At the HSE level, chalcopyrite-type CuPN2 shows a computed Eg of 3.29 eV.
At the HSE level, ilmenite-type zinc metagermanate (space group #148) (+2.4% isotropic strain within the (0001) plane) shows a computed Eg of 3.95 eV.
At the HSE level, KCu3O2(AsO4)2 (space group #12) shows a computed Eg of 1.89 eV.
According to PBE0, wurtzite germanium carbide (space group #186) has a computed Eg of 3.98 eV.
According to HSE, rubidium orthosilicate (space group #2) has a computed Eg of 4.18 eV.
At the HSE level, ZrMoCN (space group #157) shows a computed Eg of 0.00 eV.
At the HSE level, CsRbGeSe3 (space group #12) shows a computed Eg of 2.53 eV.
At the HSE level, C12H44Cl12In2N6O4 (space group #2) shows a computed Eg of 5.46 eV.
According to HSE, Mg3BiSb (space group P-1) has a computed Eg of 1.24 eV.
At the HSE level, ZrSnO4 (space group P2/c) shows a computed Eg of 5.25 eV.
According to r²SCAN, VRh2Zn (space group #123) has a computed Eg of 0.00 eV.
At the r²SCAN level, YScCu4 (space group #216) shows a computed Eg of 0.00 eV.